With PBEsol, we obtain for RuCoNiAl (F-43m) (remark: another spin order may be lower) a total spin moment per formula unit of 1.87 μB. With r2SCAN, we obtain for tetragonal TlIr2U2 (P4/mbm) (remark: another spin order may be lower) a total spin moment per formula unit of 3.91 μB. With HSEsol, we obtain for InAlSb2 (P-4m2) a total spin moment per formula unit of 0.00 μB. Calculations on monoclinic GaCrCu2O4 (C2/m) with PBEsol+U yield a total spin moment per formula unit of 0.00 μB. With r2SCAN, we obtain for monoclinic PdAgCo8 (C2/m) (remark: another spin order may be lower) a total spin moment per formula unit of 15.49 μB. With r2SCAN, we obtain for orthorhombic PdSrBa (Pnma) a total spin moment per formula unit of 0.00 μB. With r2SCAN+U, we obtain for triclinic Ti3Cu6Li2GeO12 (P-1) a total spin moment per formula unit of 0.00 μB. With PBE+U, we obtain for SrPbMn4O6 (Cmmm) (remark: another spin order may be lower) a total spin moment per formula unit of 17.38 μB. With r2SCAN, we obtain for hexagonal In3Hf2Sc3 (P63/mcm) (remark: the magnetic order is undecided) a total spin moment per formula unit of 0.00 μB. Calculations on monoclinic SnHgCu2TeSe3 (Cm) with r2SCAN+rVV10 yield a total spin moment per formula unit of 0.00 μB. With r2SCAN+rVV10, we obtain for La3PbO (Pm-3m) a total spin moment per formula unit of 0.00 μB. With PBEsol+SOC, we obtain for TiCo3Al2 (P4/mmm) a total spin moment per formula unit of 0.43 μB. With r2SCAN, we obtain for monoclinic Ni2VHf3Si4 (Cm) a total spin moment per formula unit of 0.00 μB. Calculations on tetragonal GeTe2 (I-42d) with r2SCAN+rVV10 yield a total spin moment per formula unit of 0.00 μB. With r2SCAN+D4, we obtain for HgCl2 (R-3m) a total spin moment per formula unit of 0.00 μB. Calculations on monoclinic Pd3RaP2 (C2/m) with r2SCAN yield a total spin moment per formula unit of 0.00 μB.